Calculated properties

perovskite dysprosium orthogallate | PBEsol, with the gap widened to HSE06's (remark: 4f levels left out) | electronic dielectric constant with a scissor shift to the HSE06 band gap: 4.1 | static dielectric constant ε0 with a scissor correction to the HSE06 gap: 22.6
BaBi2O6 (space group P-31m) | PBEsol, with the gap widened to HSE06's | electronic dielectric constant with a scissor shift to the HSE06 band gap: 3.8 | static dielectric constant ε0 with a scissor correction to the HSE06 gap: 12.1